First-principles data

r²SCAN+rVV10 with HSE06 band edges run on TiInCu₃Te₄ (No. 11), Te vacancy (VTe), Wyckoff 2e, x = 0.53, y = 0.25, z = 0.53 (remark: By its imaginary polar vibration the perfect crystal would distort at 0 K, and these numbers are for the undistorted form) finished: structural relaxation energy after a defect of charge +2 captures an electron = 0.16 eV, PL FWHM (300 K, electron capture, initial charge +2) = 0.22 eV
r²SCAN with HSE06 band edges run on GaInZnO₄ (No. 160), W substitutional on Ga (WGa) (remark: further charges may be stable) finished: relaxation energy E_rel (hole capture, initial charge +2) = 0.95 eV, average vibrational quantum for hole capture by a center of charge +2 = 80 meV, lower limit of the Huang-Rhys parameter for hole capture at q = +2 = 11.9, ΔEb (classical, nonradiative hole capture, q = +2) = 0.38 eV
r²SCAN with HSE06 band edges run on IrF₃ (No. 167), F self-interstitial (Fᵢ) finished: relaxation energy E_rel (hole capture, initial charge -1) = 0.60 eV, average vibrational quantum for hole capture by a center of charge -1 = 16 meV, emission FWHM at 300 K for hole capture in charge state -1 = 0.42 eV